Computed values

formula & symmetry & system & expt. & functional & remark & magnetization M [μB per atom] \\
\hline
TcOCl4 & P21/c & - & - & r²SCAN+rVV10 & - & 0.00 \\
Rb3TiBr6 & P21/c & - & - & r²SCAN+U+rVV10 & - & 0.10 \\
ScGa2Al & P-3m1 & - & - & DFT-r2SCAN & - & 0.00 \\
Fe2In2Th4GeAsO10 & P4mm & - & - & DFT-r2SCAN & - & 0.00 \\
FeCo8 & I4/mmm & - & - & DFT-r2SCAN & - & 1.94 \\
Y4ZrSi & C2/m & - & - & DFT-r2SCAN & - & 0.03 \\
Hf3Co4Zn & R-3m & - & - & DFT-r2SCAN & - & 0.27 \\
ZnIn3N4 & P-43m & - & - & DFT-r2SCAN & - & 0.00 \\
InSbO4 (indium antimonate) & I41md & - & - & DFT-r2SCAN & - & 0.00 \\
Zr5Se4 & I4/m & - & - & DFT-r2SCAN & - & 0.00 \\
MnB2O4 & P21/c & - & - & r²SCAN+U & - & 0.00 \\
Co4Ag3In3Sn2 & R3m & - & - & DFT-PBEsol & not the ground state & 0.06 \\
wurtzite beryllium sulfide & - & - & - & HSE06+D3 & - & 0.00 \\
RbMgPuTe3 & P21/m & - & - & r²SCAN+rVV10 & - & 0.00 \\
FeTa3N6 & Cm & - & - & DFT-r2SCAN & - & 0.00 \\
Sc4Ir7Ge6 & Im-3m & - & - & DFT-r2SCAN & - & 0.00 \\
TiCoNi2 & Amm2 & - & - & DFT-PBEsol & - & 0.19 \\
ScVO3 & Pnma & +0.5% uniaxial strain along [010] & - & DFT-HSE06 & - & 0.40 \\
Ag5Mn2F12 & C2/m & - & - & r²SCAN+U & - & 0.37 \\
InNb6S8 & P-6 & - & - & DFT-r2SCAN & - & 0.00 \\
ordered Mn3Si0.75Ge0.25 & Pm-3m & - & - & r²SCAN+rVV10 & doubtful: the cell isn't fully relaxed & 0.25 \\
FeRuO4 & P21/c & - & - & r²SCAN+U & - & 0.00 \\
YCl2 (yttrium dichloride) & R3m & - & - & r²SCAN+rVV10 & - & 0.33 \\
tulameenite (FePt2Cu) & - & - & - & optB88-vdW & - & 0.86 \\
SrPb2 & P-3m1 & - & - & optB86b-vdW & - & 0.00 \\
CoPd5 & R32 & at 3 GPa & - & DFT-PBEsol & - & 0.64 \\
cubic barium plutonate & - & - & - & PBEsol+SOC & - & 0.73 \\
Fe2Ru3CoAl6 & Amm2 & - & - & MS-PBEl & - & 0.26 \\
NaInPaBr6 & P-31c & - & - & r²SCAN+rVV10 & - & 0.11 \\
Fe2Pd8Co & C2/m & - & - & DFT-PBEsol & - & 0.98 \\
NiPt & P-1 & - & NiPt (disordered, Fm-3m): saturation moment per atom = 0.25 μB (disordered, vibrating sample magnetometer) & DFT-r2SCAN & - & 0.62 \\
Ca3VAs3 & Pnma & - & - & r²SCAN+rVV10 & - & 0.29 \\